| Crystal | Method | Remark | Result |
|---|---|---|---|
| cubic LaPt2(111) on a hexagonal Ru(0001) substrate | r2SCAN+rVV10 | - | interface separation energy 3.53 J m-2; closest atomic contact across the interface 2.71 Å; work function difference (LaPt2 minus Ru) -1.17 eV |
| tetragonal Sr3SiO5(101) on a rhombohedral Bi2Se3(0001) substrate | r2SCAN+rVV10 | - | interface separation energy 0.73 J m-2; closest atomic contact across the interface 2.05 Å; dipole potential step across the interface -1.33 eV |
| Immm Ti3B4(001) on Fm-3m Cu(100), fit 4 | r2SCAN+rVV10 | - | interface separation energy 3.20 J m-2; closest atomic contact across the interface 2.25 Å; work function difference (Ti3B4 minus Cu) -0.887 eV |
| bcc Cs(110) on an orthorhombic CoGe2(201) substrate | r2SCAN+rVV10 | - | interface separation energy 0.930 J m-2; closest atomic contact across the interface 3.45 Å; work function difference (Cs minus CoGe2) -2.76 eV |
| Fm-3m TaN(100) on F-43m GaSb(100) | r2SCAN+rVV10 | this method failed a lab check: work of separation | interface separation energy 1.52 J m-2 |
| monoclinic MoO2(010) on a tetragonal CuAl2(110) substrate | r2SCAN+rVV10 | - | interface separation energy 2.49 J m-2; closest atomic contact across the interface 1.81 Å; work function difference (MoO2 minus CuAl2) 1.63 eV |
| cubic LaRu2(110) on a B32 LiGa(110) substrate | r2SCAN+rVV10 | - | interface separation energy 2.61 J m-2; closest atomic contact across the interface 2.40 Å; work function difference (LaRu2 minus LiGa) 0.29 eV |
| monoclinic ZrO2(110) on a tetragonal GeO2(100) substrate | r2SCAN+rVV10 | - | interface separation energy 0.95 J m-2; closest atomic contact across the interface 1.82 Å; dipole potential step across the interface -1.88 eV |
| tetragonal AlInP2(100) [zincblende (110)] on a cubic GaP(110) substrate | r2SCAN+rVV10 | - | interface separation energy 2.18 J m-2; closest atomic contact across the interface 2.34 Å; dipole potential step across the interface -0.00941 eV |
| tetragonal Sn(101) on a cubic Nb3Sn(110) substrate | r2SCAN+rVV10 | - | interface separation energy 3.50 J m-2; closest atomic contact across the interface 2.77 Å; work function difference (Sn minus Nb3Sn) 0.469 eV |
| TiO2(101) [P42/mnm] on a γ-Ca2GeO4(100) substrate | r2SCAN+rVV10 | - | interface separation energy 0.833 J m-2; closest atomic contact across the interface 1.94 Å; dipole potential step across the interface 2.90 eV |
| Pmmn RuB2(001) on I41/a NbO2(100) | r2SCAN+rVV10 | this method failed a lab check: work of separation | interface separation energy 1.32 J m-2 |
| R-3m Bi(0001) on P4/nmm BiOCl(001) | r2SCAN+rVV10 | this method failed a lab check: work of separation | interface separation energy 0.288 J m-2 |
| face-centered cubic Pd(100) on a cubic PrN(100) substrate | r2SCAN+rVV10 | this method failed a lab check: work of separation | interface separation energy 2.28 J m-2 |
| hexagonal PtSn(10-10) on an InSe(0001) [P-6m2] substrate | r2SCAN+rVV10 | this method failed a lab check: work of separation | interface separation energy 0.31 J m-2 |
| hexagonal WB2(0001) on a hexagonal Ru(0001) substrate | r2SCAN+rVV10 | - | interface separation energy 5.97 J m-2; closest atomic contact across the interface 2.50 Å; work function difference (WB2 minus Ru) -0.261 eV |